formula  space group  method  remark  result
Mg4Sc3Ag  Im-3m  PBEsol  -  cell volume V (Z = 2) 344.8 Å³
Cd3ZnS4  I-42m  Stillinger-Weber (force field)  -  cell volume V 376.3 Å³; number of formula units Z 2
Mg2SnO2Se2  Cm  PBEsol  -  cell volume V (Z = 4) 596.7 Å³; volume per atom 21.31 Å³
Tc2C  P-3m1  r2SCAN+rVV10  -  cell volume V (3 atoms) 34.35 Å³
rhombohedral CaScSeS  R3m, #160  r2SCAN  -  cell volume V (hexagonal axes) 256.0 Å³; number of atoms in the cell 12
Sc2Ir3Zn  P-3m1  BLYP  -  cell volume V (Z = 1) 98.66 Å³; volume per atom 16.44 Å³
tetragonal Ba2SO  P4/mmm, #123  r2SCAN+rVV10  -  cell volume V 110.3 Å³; number of atoms in the cell 4
monoclinic CoFeO(AsO4)  C2/c, #15  HSE06  -  cell volume V (Z = 4) 379.2 Å³
monoclinic Nb2AsP  Pc, #7  PBE  -  cell volume V 134.6 Å³; number of atoms in the cell 8
BeSO4  I-4  RPBE  -  cell volume V (12 atoms) 154.7 Å³; volume per atom 12.89 Å³
tetragonal HgCdSiSe4  I-4, #82  r2SCAN+rVV10  -  cell volume V 360.8 Å³; number of formula units Z 2
hexagonal NbSe2  P6_3mc, #186  rev-vdW-DF2  -  cell volume V 260.1 Å³; number of formula units Z 4
monoclinic La3YSc4O12  Pm, #6  SevenNet-0 (machine-learned potential)  -  cell volume V (Z = 1) 266.8 Å³
RbPrTe4  P4/nbm  r2SCAN  -  cell volume V (12 atoms) 452.6 Å³
monoclinic NaZnInTe3  Cc, #9  r2SCAN  -  cell volume V 839.8 Å³; number of formula units Z 4; volume per atom 34.99 Å³
KZn4AsP2  R-3m  r2SCAN  -  cell volume V (hexagonal axes, 24 atoms) 493.9 Å³
rhombohedral Zn2SeTe  R3m, #160  PBE  -  cell volume V (hexagonal axes, 12 atoms) 319.1 Å³; volume per atom 26.59 Å³
tetragonal SmMn2Sn2  I4/mmm, #139  r2SCAN  not the ground state  cell volume V (10 atoms) 241.2 Å³
LuBiO4  P4/nbm  r2SCAN+rVV10  -  cell volume V (Z = 2) 149.8 Å³; volume per atom 12.48 Å³
monoclinic RbAlPBr  Cc, #9  revPBE  -  cell volume V (16 atoms) 572.5 Å³
BaRu2GeAs  I4mm  r2SCAN  -  cell volume V 211.7 Å³; number of formula units Z 2
tetragonal KCdBi  P4/nmm, #129  PET-OMAD-S (machine-learned potential)  -  cell volume V (Z = 2) 196.9 Å³; volume per atom 32.82 Å³
monoclinic In3Al2P3As2  Cm, #8  PBEsol  -  cell volume V (20 atoms) 483.6 Å³
TiAl  I41/amd  PET-MAD-S 1.6 (machine-learned potential)  -  cell volume V (Z = 4) 131.0 Å³; volume per atom 16.38 Å³